r2SCAN run on tetragonal Ga2MgSc2 in P4/mbm finished: unit-cell volume = 198.9 Å³, number of formula units Z = 2
r2SCANh run on trigonal MgMoO6Ti in P3 finished: unit-cell volume = 98.46 Å³, number of atoms in the cell = 9, volume per atom = 10.94 Å³
r2SCAN run on triclinic CuMoO3 in P-1 finished: unit-cell volume (Z = 2) = 115.0 Å³, volume per atom = 11.50 Å³
HSE06 run on orthorhombic Ag2GaSiY in Cmcm finished: unit-cell volume = 381.2 Å³, number of atoms in the cell = 20, volume per atom = 19.06 Å³
PET-OMAD-S (machine-learned potential) run on monoclinic GeIrY2 in P21/m finished: unit-cell volume (8 atoms) = 173.4 Å³, volume per atom = 21.68 Å³
MACE-MPA-0+D3(BJ) (machine-learned potential) run on hexagonal InTe (indium monotelluride) in P63/mmc finished: unit-cell volume (Z = 4) = 282.4 Å³
PBE run on TlIn in R-3m finished: unit-cell volume (hexagonal axes, 6 atoms) = 175.1 Å³
PBE run on Cr13In6Ga7 in R-3m finished: unit-cell volume (hexagonal axes) = 1269 Å³, number of formula units Z = 3